{"compound": "triclinic C28H22N4", "space_group": "No. 2", "method": "r2SCAN+rVV10", "unit cell volume [Å³]": 479.0, "number of formula units Z": 1}
{"compound": "tetragonal SrPt2ZnIn", "space_group": "No. 119", "method": "LDA", "unit-cell volume (10 atoms) [Å³]": 203.3, "volume per atom [Å³]": 20.33}
{"compound": "monoclinic Ti2VC2", "space_group": "No. 12", "method": "r2SCAN", "unit cell volume [Å³]": 228.4, "number of formula units Z": 4, "volume per atom [Å³]": 11.42}
{"compound": "triclinic MgGaAlSe2STe", "space_group": "No. 1", "method": "PET-OMAD-S+D3(BJ) (machine-learned potential)", "volume of the unit cell [Å³]": 171.5, "number of atoms in the cell": 7, "volume per atom [Å³]": 24.50}
{"compound": "LaSb3F12", "space_group": "R3m", "method": "r2SCAN+D3", "unit cell volume (hexagonal axes, 48 atoms) [Å³]": 706.1, "volume per atom [Å³]": 14.71}
{"compound": "C40 titanium disilicide", "space_group": "No. 180", "method": "HISS", "volume of the conventional unit cell (Z = 3) [Å³]": 123.1, "volume per atom [Å³]": 13.68}
{"compound": "hexagonal Ti3Co3Ge2Si", "space_group": "No. 189", "method": "PET-OMat-S (machine-learned potential)", "conventional cell volume [Å³]": 121.2, "number of atoms in the cell": 9}
{"compound": "hexagonal Ba4Au3Ge5", "space_group": "No. 187", "method": "r2SCAN", "unit cell volume [Å³]": 339.7, "number of atoms in the cell": 12}
{"compound": "orthorhombic Li2PtSe2", "space_group": "No. 71", "method": "r2SCAN+rVV10", "unit-cell volume (Z = 2) [Å³]": 208.1}
{"compound": "Re3Sb2S3", "space_group": "P-62m", "method": "PBEsol", "conventional cell volume (Z = 1) [Å³]": 141.9, "volume per atom [Å³]": 17.73}
{"compound": "orthorhombic lanthanum gallate", "space_group": "No. 74", "method": "MACE-MPA-0 (machine-learned potential)", "cell volume [Å³]": 242.9, "number of formula units Z": 4, "volume per atom [Å³]": 12.14}
{"compound": "Mn2VO6", "space_group": "P42/mnm", "method": "r2SCAN", "unit cell volume (Z = 2) [Å³]": 168.7}